When RuTl₃H₆ (space group R3̄m, #166) (double counting: fixed, bands: r2scan, kelvin: 600) is calculated with r2SCAN+DMFT at 600 K with a fixed double counting, the magnetic-ion contribution to the states at the poorer edge of the DMFT gap (0 if there is no gap or a wide band sets it) is 0.00 %. We ran PBEsol+DMFT at 600 K with a fixed double counting on MgNiTi4N6 (space group C2/m) (double counting: fixed, bands: pbesol, kelvin: 600) and found that its magnetic-ion contribution to the states at the poorer edge of the DMFT gap (0 if there is no gap or a wide band sets it) is 0.00 %. When Mn6Co5Ga (space group Cmmm) is calculated with r2SCAN+DMFT at 600 K with a fixed double counting, the magnetic-ion contribution to the states at the poorer edge of the DMFT gap (0 if there is no gap or a wide band sets it) is 0.00 % and the mean persistent Mn moment (DMFT) is 3.21 μ_B. When RuO₂ (space group P4₂/mnm, #136) (double counting: following, bands: pbesol, kelvin: 600) is calculated with PBEsol+DMFT at 600 K with no U on the anions, the magnetic-ion contribution to the states at the poorer edge of the DMFT gap (0 if there is no gap or a wide band sets it) is 0.00 %. When TiAl3C3 (space group P63/mmc) is calculated with PBEsol+DMFT at 600 K with a fixed double counting, the magnetic-ion contribution to the states at the poorer edge of the DMFT gap (0 if there is no gap or a wide band sets it) is 0.00 %. When FeCo₃Al₂ (space group P3̄m1, #164) (double counting: fixed, bands: pbesol, kelvin: 600) is calculated with PBEsol+DMFT at 600 K with a fixed double counting, the magnetic-ion contribution to the states at the poorer edge of the DMFT gap (0 if there is no gap or a wide band sets it) is 0.00 %. When Co₃Ge (space group Immm, #71) (double counting: fixed, bands: r2scan, kelvin: 600) is calculated with r2SCAN+DMFT at 600 K with a fixed double counting, the magnetic-ion contribution to the states at the poorer edge of the DMFT gap (0 if there is no gap or a wide band sets it) is 0.00 %. When CaNiN (space group P4₂/mmc, #131) (double counting: fixed, bands: r2scan, kelvin: 600) is calculated with r2SCAN+DMFT at 600 K with no U on the anions and a fixed double counting, the magnetic-ion contribution to the states at the poorer edge of the DMFT gap (0 if there is no gap or a wide band sets it) is 0.00 %. When TlCu3Ti2Te5 (space group Cmcm) (double counting: fixed, bands: r2scan, kelvin: 600) is calculated with r2SCAN+DMFT at 600 K with a fixed double counting, the magnetic-ion contribution to the states at the poorer edge of the DMFT gap (0 if there is no gap or a wide band sets it) is 0.00 %.